DFT results

- Ti4PdIn (P4/mmm): r2SCAN mean Bader basin volume (Ti) 14.2 Å³, mean Bader basin volume (Pd) 22.0 Å³, mean Bader basin volume (In) 24.6 Å³
- InLa₅Se₄ (I4/m): r2SCAN lattice constant a 9.834 Å, lattice constant c 6.194 Å, density 6.238 g/cm³, mean distance to the nearest neighbour 3.075 Å, shortest distance from La to its first shell of neighbours 3.070 Å, longest distance from La to its first shell of neighbours 3.167 Å
- AlB2-type Si₂Yb: r2SCAN interband ε2 (3 eV) 8.6, interband ε2 (5 eV) 12
- InGa5As4Sb2 (Pmm2), Ge substituting for Ga (site 3 of 5), 1 in 10: HSE06 substitution energy 1.4 eV